RbPBr₆ (No. 12) by r2SCAN → unit cell volume (16 atoms) 555.9 Å³
SnHf₂PbSe₂S₄ (No. 14) by r²SCAN+rVV10 → unit cell volume (40 atoms) 977.6 Å³
MgAg2SnTe4 (C2) by PET-MAD-S 1.6+D3(BJ) (machine-learned potential) → unit cell volume 527.4 Å³, number of formula units Z 2
RuPtAuCu (Pmm2) by PBE → unit cell volume 59.96 Å³, number of formula units Z 1, volume per atom 14.99 Å³
BiSbP2O8 (Pm) by LDA → unit cell volume 156.1 Å³, number of formula units Z 1
Mo₂Nb₃C (No. 11) by r2SCAN → unit cell volume (Z = 12) 1097 Å³, volume per atom 15.24 Å³
VTiPb₂S₆ (No. 25) by PET-OMat-S (machine-learned potential) (remark: doubtful: it relaxed to a cell whose proportions differ from the given one's by over 8%) → unit cell volume (Z = 1) 246.3 Å³
SnSb₂Te₄ (No. 166) by rev-vdW-DF2 → unit cell volume (hexagonal axes) 684.6 Å³, number of atoms in the cell 21, volume per atom 32.60 Å³
Ti₅NaO₄ (No. 166) by r²SCAN+rVV10 → unit cell volume (hexagonal axes) 344.1 Å³, number of atoms in the cell 30
TaTi₂Si₂ (No. 127) by r2SCAN → unit cell volume (Z = 2) 152.0 Å³
GeSc₂SeTe₃ (No. 44) by PET-OMat-S (machine-learned potential) → unit cell volume 394.9 Å³, number of atoms in the cell 14
HfSc₂₂EuTe₁₂Se₂₄ (No. 25) by r²SCAN+rVV10 → unit cell volume (60 atoms) 1611 Å³
Ag2CuSn (P21/m) by LDA → unit cell volume 129.9 Å³, number of formula units Z 2, volume per atom 16.24 Å³
CdPbSrO₂Cl₂ (No. 8) by SCAN+rVV10 → unit cell volume 296.9 Å³, number of atoms in the cell 14
A15 OsNb₃ (No. 223) by PBE → unit cell volume 138.0 Å³, number of atoms in the cell 8
V₅TaN₆ (No. 187) by vdW-DF-cx → unit cell volume (12 atoms) 107.1 Å³